Simulation summary

Within r2SCAN, D022 niobium trialuminide (I4/mmm, no. 139) is found to have a spin polarisation of the current, negative for the minority spin of 0.00 %, a lowest plasma frequency of any direction of 1.54 eV, a highest plasma frequency of any direction of 1.76 eV, a resistivity times mean free path of 77.6 10⁻¹⁶ Ω m², a resistivity times mean free path, along the best axis of 63.7 10⁻¹⁶ Ω m² and a resistivity times mean free path, along the worst axis of 87.0 10⁻¹⁶ Ω m².

Within r2SCAN, Li8TlPb2BiO12 (P2, no. 3) is found to have a magnetic moment of 0.00 μB/atom.